formula, space group, theory, colour CIELAB (L*), colour CIELAB (a*), colour CIELAB (b*), colour CIELAB (C*)
Li4MgGa, P6/mmm, DFT-r2SCAN, 84, 0.00, 11, 11
O3-LiTiS2, -, DFT-r2SCAN, 55, -3, -8, 9
sodium copper cobalt oxide (NaCuCoO4), P2/m, r2SCAN+U, 64, -3, 18, 18
Ca-Ag-Au compound Ca2Ag2Au, C2/m, DFT-r2SCAN, 83, -2, 1, 3
Sc-Pd-In compound ScPd6In, P4/mmm, DFT-r2SCAN, 82, -4, -1, 4
FeZn, Pmma, DFT-r2SCAN, 80, -2, 6, 6
BaSr2Pd2, P4/mbm, DFT-r2SCAN, 76, -2, 7, 7
Ca-Mg-Al compound Ca2Mg12Al7, P-3, DFT-r2SCAN, 90, 0.00, -1, 1
Mn-Co compound MnCo5, P-62m, DFT-r2SCAN, 85, -1, 3, 3
Lu3C2H, Immm, DFT-r2SCAN, 65, 1, 1, 1
ScNiBC, P4/nmm, DFT-r2SCAN, 75, 0.00, 2, 2
Sc-Mg-Au compound ScMg4Au5, P4/mmm, DFT-r2SCAN, 90, 1, 2, 3
Y2NiIn8, P4/mmm, DFT-r2SCAN, 85, -1, 1, 2
sodium plutonium beryllium hydride (NaPuBe2H8), P-3, DFT-r2SCAN, 39, 1, -2, 2
hexagonal Pd2Ge, -, DFT-r2SCAN, 81, -5, 3, 5
antiperovskite Mn3RhN, -, DFT-r2SCAN, 77, 0.00, 0.00, 0.00